- barium nickel scandium oxide BaNi2Sc8O15 (Cmc2_1, No. 36): r2SCAN+U valence-band separation E_v1 − E_v2 within the VBM spin channel 0.00 eV
- Cs3USe4 (P2/c): r2SCAN+rVV10 valence-band separation E_v1 − E_v2 within the VBM spin channel 0.00 eV
- palladium ruthenium oxide PdRuO4 (P2_1/c, No. 14): r2SCAN meta-GGA valence-band separation E_v1 − E_v2 within the VBM spin channel 0.00 eV
- EuMg2Sb2 (P-3m1): r2SCAN+rVV10 valence-band separation E_v1 − E_v2 within the VBM spin channel 0.00 eV
- calcium-ferrite-type CaCr2O4: r2SCAN+U valence-band separation E_v1 − E_v2 within the VBM spin channel 0.00 eV
- sodium scandium chloride Na2Sc3Cl8 (Cm, No. 8): r2SCAN meta-GGA valence-band separation E_v1 − E_v2 within the VBM spin channel 0.14 eV
- thallium vanadium bromide Tl6VBr8 (Fm-3m, No. 225): r2SCAN+U+rVV10 valence-band separation E_v1 − E_v2 within the VBM spin channel 0.08 eV
- calcium rhodium tin oxide Ca2RhSnO6 (P2_1/c, No. 14): r2SCAN meta-GGA valence-band separation E_v1 − E_v2 within the VBM spin channel 0.00 eV
- Gd4N2Se3 (C2/m, No. 12): r2SCAN meta-GGA valence-band separation E_v1 − E_v2 within the VBM spin channel 0.45 eV
- NaCeP2S6 (P-1, No. 2): r2SCAN meta-GGA valence-band separation E_v1 − E_v2 within the VBM spin channel 0.00 eV, separation of the valence-band edges of the two spin channels 1.16 eV
- Li5Ce5Si4N12 (P-4b2, No. 117): r2SCAN meta-GGA valence-band separation E_v1 − E_v2 within the VBM spin channel 0.00 eV, separation of the valence-band edges of the two spin channels 2.42 eV
- magnesium iron iodide MgFe2I8 (C2/m, No. 12): r2SCAN+U+rVV10 valence-band separation E_v1 − E_v2 within the VBM spin channel 0.00 eV
- Co(BrO4)2·6H2O (P-3m1, No. 164): r2SCAN+rVV10 valence-band separation E_v1 − E_v2 within the VBM spin channel 0.00 eV, separation of the valence-band edges of the two spin channels 0.96 eV
- CoPO4 (Cmcm, No. 63): r2SCAN+U valence-band separation E_v1 − E_v2 within the VBM spin channel 0.19 eV
- cesium copper nickel chloride CsCuNiCl6 (C2, No. 5): r2SCAN+U+rVV10 valence-band separation E_v1 − E_v2 within the VBM spin channel 0.09 eV, separation of the valence-band edges of the two spin channels 0.01 eV
- Rb2Rh2USe6 (C2/m): r2SCAN+rVV10 valence-band separation E_v1 − E_v2 within the VBM spin channel 0.02 eV
- PbInPuBr6 (P-31c): r2SCAN+rVV10 valence-band separation E_v1 − E_v2 within the VBM spin channel 0.00 eV, separation of the valence-band edges of the two spin channels 0.41 eV
- Rb3Am(PO4)2 (P-3m1, No. 164): r2SCAN meta-GGA valence-band separation E_v1 − E_v2 within the VBM spin channel 0.00 eV
- sodium iron oxide NaFeO2 (P4_12_12, No. 92): r2SCAN+U valence-band separation E_v1 − E_v2 within the VBM spin channel 0.00 eV
- cesium cerium protactinium selenide Cs3Ce3PaSe8 (R-3m, No. 166): r2SCAN+rVV10 valence-band separation E_v1 − E_v2 within the VBM spin channel 1.79 eV, separation of the valence-band edges of the two spin channels 0.21 eV
- potassium molybdenum chloride K2MoCl6 (C2/m, No. 12): r2SCAN+U+rVV10 valence-band separation E_v1 − E_v2 within the VBM spin channel 0.12 eV
- potassium silver fluoride KAg2F4 (C2/c, No. 15): r2SCAN meta-GGA valence-band separation E_v1 − E_v2 within the VBM spin channel 0.00 eV
- distorted infinite-layer CaFeO2: r2SCAN+U valence-band separation E_v1 − E_v2 within the VBM spin channel 0.00 eV
- Mn2NbV3(PO4)6 (P1, No. 1): r2SCAN+U valence-band separation E_v1 − E_v2 within the VBM spin channel 0.01 eV
- 15R-BaMnO3 (R-3m): r2SCAN+U valence-band separation E_v1 − E_v2 within the VBM spin channel 0.00 eV
- α-AgF2 (Pbca): r2SCAN meta-GGA valence-band separation E_v1 − E_v2 within the VBM spin channel 0.00 eV
- potassium silver bismuth chloride KAgBiCl6 (C2, No. 5): r2SCAN+rVV10 valence-band separation E_v1 − E_v2 within the VBM spin channel 0.01 eV
- BaCu2(PO4)2·H2O (P2_12_12_1, No. 19): r2SCAN meta-GGA valence-band separation E_v1 − E_v2 within the VBM spin channel 0.00 eV
- CrZrSbO6 (P4_2nm, No. 102): r2SCAN+U valence-band separation E_v1 − E_v2 within the VBM spin channel 0.00 eV
- Na2Cr2SnS6 (C2/m): r2SCAN meta-GGA valence-band separation E_v1 − E_v2 within the VBM spin channel 0.00 eV
- lithium calcium plutonium fluoride Li2CaPuF8 (I-4, No. 82): r2SCAN meta-GGA valence-band separation E_v1 − E_v2 within the VBM spin channel 0.03 eV, separation of the valence-band edges of the two spin channels 1.73 eV
- potassium zinc neptunium oxide K2ZnNp3O12 (C2/m, No. 12): r2SCAN meta-GGA valence-band separation E_v1 − E_v2 within the VBM spin channel 0.55 eV, separation of the valence-band edges of the two spin channels 0.46 eV